Calculated properties

formula & symmetry & method & remark & result \\
\hline
Ba2Au2Na2TeSe3 & P1 & DFT-PBEsol & - & formation energy -1.12 eV per atom \\
Ca3ThPu2N6 & C2/m & DFT (r2SCAN) & - & mean Bader basin volume (Ca) 12.6 Å³; mean Bader basin volume (Th) 18.6 Å³; mean Bader basin volume (Pu) 17.1 Å³; mean Bader basin volume (N) 16.3 Å³ \\
BaSrNiCu & R3m & r²SCAN+rVV10 & - & calculated layer band gap 0.00 eV \\
Ru2La2B2C & C2/m & DFT (r2SCAN) & - & absorption of a small sphere in water (400 to 700 nm) 13 μm²/μm³; absorption of a small sphere in water (700 to 1350 nm) 5.7 μm²/μm³ \\
AgFeS2O8 & C2/m & r²SCAN+U & - & distance to the next valence band of its spin 0.00 eV \\
RuNi3Ti3Al & R3m & SevenNet-0 (machine-learned potential) & - & lowest optical phonon at the zone centre (negative if imaginary) 83.66 cm⁻¹ \\
Ni2BaSb2 & P2_1/m & DFT (r2SCAN) & - & field gradient Vzz (Ba) 2.07 ×10²¹ V/m²; field gradient's asymmetry (Ba) 0.03; quadrupole coupling size (Ba) 11.8 MHz; highest NQR line (Ba) 5.92 MHz \\
PbCsF3 & Ima2 & HSE06 with spin-orbit coupling & - & excess of the least direct gap over the band gap with spin-orbit coupling in HSE06 0.04 eV; valley splitting of the valence edge in HSE06 34 meV; share of Rashba's pattern in the conduction edge's spins in HSE06 14 % \\
Cu2MnTe3 & P21/m & r²SCAN+rVV10 & - & states at the Fermi level per eV per atom of its element (Cu 3d) 0.16; states at the Fermi level per eV per atom of its element (Mn 3d) 0.24; states at the Fermi level per eV per atom of its element (Te 5s) 0.007; states at the Fermi level per eV per atom of its element (Te 5p) 0.50 \\
Cd2HgS3 & Cmc2_1 & r²SCAN+rVV10 shifted to the HSE06 gap & - & calculated onset above band gap 0.03 eV; onset of direct absorption at 10 per μm 2.92 eV; direct absorption at 589 nm 5.8 per μm; efficiency of an ideal solar cell 0.5 μm thick by direct absorption 28.9 % \\
InCuLa & P-62m & DFT (r2SCAN) & - & percent change of axes for 1 percent of volume (a) 0.42; percent change of axes for 1 percent of volume (c) 0.15 \\
Hf8CuC4S8 & P3m1 & DFT (r2SCAN) & - & volume 17.8 Å³ per atom \\
Fe3Ga2Te6 & P-3m1 & DFT (r2SCAN) & - & largest atomic moment 3.34 μB; magnetisation 0.00 T; size of the spin polarisation at Fermi level 0.00 %; lead of parallel spins over the best other order -133 meV per magnetic atom \\
TaCs3Se4 & Pnma & r²SCAN+rVV10 & - & isochoric specific heat at 298 K 0.216 J/(g K) \\
WSTe on MoTeSe & - & r²SCAN+rVV10 with HSE06 band edges & this method failed a lab check: barrier for holes & hole barrier from the lower sheet into the upper -1.06 eV \\
ordered Sn0.5Ge0.5O2 & I4_1md & DFT (r2SCAN) & - & distance to the next valence band 0.63 eV \\
CrW3O12 & P1 & DFT (r2SCAN) & - & bulk modulus 44 GPa \\
Yb2Pd3Ga9 & C2/c & DFT (r2SCAN) & - & nearest neighbours (Pd–Ga) 2.56 Å; nearest neighbours (Yb–Ga) 2.98 Å \\
UCo2Si2 & I4/mmm & DFT (r2SCAN) & - & electrons per atom (filled shells, Si 3p) 2.8; band centre from the Fermi level (filled shells, Si 3p) -3.56 eV \\
GaLiCl4 & I-4 & hybrid DFT (HSE06) & - & calculated band gap 6.18 eV \\
Na4H4TeSSe2 & Cm & PET-OMat-S+D3(BJ) (machine-learned potential) & without LO-TO splitting & highest zone-center phonon frequency 2532 cm⁻¹ \\
Pd6LaSi3 & P6_3/m & DFT (r2SCAN) & - & density 8.59 g/cm³; energy above competing phases 28 meV/atom; cohesive energy 5.04 eV/atom; states at Fermi level 0.50 per eV per atom \\
Ga2AgCa & Cmcm & DFT (r2SCAN) & - & field gradient Vzz (Ga) -4.20 ×10²¹ V/m²; field gradient's asymmetry (Ga) 0.52; quadrupole coupling size (Ga) 17.4 MHz; highest NQR line (Ga) 9.06 MHz \\
tetragonal K2PtCl4(001) covered by cubic NaBr(110), fit 2 & - & r²SCAN+rVV10 & - & work of separation 0.211 J/m²; shortest distance across 2.73 Å; interface dipole 1.72 eV \\